Simulation summary

RaAl2Te4 (space group No. 70) | r2SCAN+rVV10 | cell volume 8257 Å³ | number of formula units Z 32
ScInN2 (space group No. 12) | DFT-r2SCAN | volume of the conventional unit cell 193.5 Å³ | number of formula units Z 4
Bi5SbO8S (space group P1) | optPBE-vdW | unit cell volume (Z = 1) 281.3 Å³
InAl3Se4 (space group No. 186) | r2SCAN+D3(BJ) | cell volume 415.4 Å³ | number of formula units Z 2
Ge2SbScTe5 (space group No. 156) | DFT (LDA) | unit cell volume (Z = 1) 250.1 Å³ | volume per atom 27.79 Å³
ordered LaAs0.5Sb0.5 (space group No. 123) | DFT-PBEsol | cell volume (4 atoms) 124.5 Å³ | volume per atom 31.13 Å³
CsFeS2 (space group No. 71) | DFT-PBE | volume of the conventional unit cell 476.6 Å³ | number of formula units Z 4 | volume per atom 29.79 Å³
ordered In0.5Al0.5P0.25Sb0.5As0.25 (space group No. 35) | MACE-MPA-0 (machine-learned potential) | unit-cell volume 455.9 Å³ | number of atoms in the cell 16
Bi2TaNb3Ge4Sb2 (space group No. 107) | SevenNet-l3i5 (machine-learned potential) | unit-cell volume 482.6 Å³ | number of formula units Z 2 | volume per atom 20.11 Å³
CsIn2SbAs (space group No. 59) | r2SCAN+rVV10 | cell volume V (10 atoms) 337.8 Å³ | volume per atom 33.78 Å³
AuInSeTe (space group No. 156) | PBEsol+D3(BJ) | unit cell volume (Z = 1) 115.0 Å³
InCuFe2Te4 (space group I-42m) | DFT-PBEsol | unit cell volume 435.0 Å³ | number of formula units Z 2
KCuBr3 (space group No. 14) | r2SCAN+U+rVV10 | unit cell volume 544.4 Å³ | number of formula units Z 4
calcium hexafluorotitanate (CaTiF6) (space group No. 12) | DFT-r2SCAN | unit cell volume 279.8 Å³ | number of atoms in the cell 16
EuScZn4 (space group No. 47) | SOGGA11 | volume of the unit cell 128.1 Å³ | number of formula units Z 1
Sc4Co2Pt (space group R-3m) | DFT-r2SCAN | unit cell volume (hexagonal axes) 374.0 Å³ | number of atoms in the cell 21
Ta3W (space group No. 166) | EAM (force field) | cell volume V (hexagonal axes) 208.1 Å³ | number of formula units Z 3
vacancy-ordered double perovskite cesium tin(IV) chloride (space group No. 225) | DFT-r2SCAN | unit-cell volume 1152 Å³ | number of formula units Z 4 | volume per atom 31.99 Å³
Ti4C3N (space group No. 221) | DFT-HSE06 | volume of the conventional unit cell (8 atoms) 78.26 Å³ | volume per atom 9.783 Å³
WPtHg (space group No. 129) | vdW-DF3-opt1 | cell volume 104.3 Å³ | number of atoms in the cell 6 | volume per atom 17.38 Å³
α-tantalum hemicarbide (space group No. 164) | r2SCAN+D4 | cell volume V 41.25 Å³ | number of atoms in the cell 3
BaPdZn2Ga (space group No. 44) | DFT-r2SCAN | unit cell volume 217.1 Å³ | number of formula units Z 2
Sc5Ru4Ga (space group No. 123) | MACE-MPA-0 (machine-learned potential) | unit cell volume (10 atoms) 170.5 Å³
magnesium metastannate (MgSnO3) (space group No. 33) | DFT-r2SCAN | cell volume V 216.6 Å³ | number of atoms in the cell 20
Ge13C (space group I-4m2) | DFT-PBEsol | volume of the unit cell (28 atoms) 589.5 Å³
Nb2Si (space group P-3m1) | PET-OMat-S (machine-learned potential) | unit-cell volume 53.42 Å³ | number of atoms in the cell 3 | volume per atom 17.81 Å³
perovskite cesium calcium fluoride | DFT-PBE | unit cell volume (5 atoms) 95.80 Å³
VNiB (space group No. 62) | DFT-r2SCAN | unit-cell volume (12 atoms) 112.9 Å³
NiRhAl2 (space group No. 123) | DFT-r2SCAN | unit cell volume (4 atoms) 50.08 Å³
Ni7Al (space group No. 225) | DFT-PBEsol | unit cell volume (32 atoms) 341.3 Å³
TiFeP (space group No. 62) | DFT-PBEsol | conventional cell volume (12 atoms) 142.7 Å³ | volume per atom 11.89 Å³
ordered In0.5Al0.5Bi (space group No. 166) | DFT-PBE | volume of the conventional unit cell (hexagonal axes, 12 atoms) 351.2 Å³